Simulation summary

Task: estimate the r2SCAN result for the (001) surface of Sr2W2N5 (space group C2/m) (ending in N over Sr).
Answer: E_vac − EF 1.96 eV

Task: estimate the r2SCAN result for the (001) face of Sc4AsS2 (space group Cmcm).
Answer: E_vac − EF 3.37 eV

Task: estimate the r2SCAN result for the (530) face of Nb5Te4 (space group I4/m).
Answer: E_vac − EF 4.07 eV

Q: What does r2SCAN give for the (101) face of copper germanium sulphide (Cu2GeS3) (space group Imm2) (terminated by 2 Cu, with Ge beneath)?
A: The E_vac − EF is 4.78 eV.

Task: estimate the r2SCAN result for the (10-10) face of Au2Ba3 (space group R-3) (Ba2Au-terminated, with Au beneath).
Answer: E_vac − EF 2.46 eV

Task: estimate the r2SCAN result for the (110) surface of PrCd (space group Pm-3m) (ending in PrCd over PrCd).
Answer: E_vac − EF 3.27 eV

Q: What does r2SCAN give for the (010) face of CrB-type AlZr (space group Cmcm) (Zr-terminated, with Al beneath)?
A: The E_vac − EF is 3.14 eV.

Q: What does r2SCAN give for the (101) face of Al4Ag8La (space group I4/mmm) (Ag-terminated, with Ag and Ag2Al2 beneath)?
A: The E_vac − EF is 4.25 eV.

Task: estimate the r2SCAN result for the (103) surface of LaCu5Sn (space group Pnma).
Answer: E_vac − EF 3.57 eV

Task: estimate the HISS result for the (001) face of Zn5MnHf6 (space group Immm) (slab thickness = 13.7 Å).
Answer: E_vac − EF 4.53 eV

Task: estimate the r2SCAN result for the (114) face of hafnium dinitride (HfN2) (space group I4/mcm).
Answer: E_vac − EF 4.00 eV

Q: What does r2SCAN give for the (10-12) face of AuYSi (space group P6_3/mmc) (AuSi-terminated, with 2 Y beneath)?
A: The E_vac − EF is 3.98 eV.